Computed values

[PET-OMat-S (machine-learned potential)] Mg2NaRbP2 (#99): conventional cell volume (6 atoms) = 153.3 Å³
[DFT-PBEsol] ZrPbSe3 (#194): volume of the conventional unit cell (Z = 2) = 257.0 Å³, volume per atom = 25.70 Å³